Calculated properties

Task: estimate the r2SCAN meta-GGA result for filled skutterudite NdFe₄Sb₁₂.
Answer: largest local spin moment inside an atomic sphere, neglecting 4f moments 1.24 μB and altermagnetic stabilisation energy, min E_other − min EAM -17 meV per magnetic atom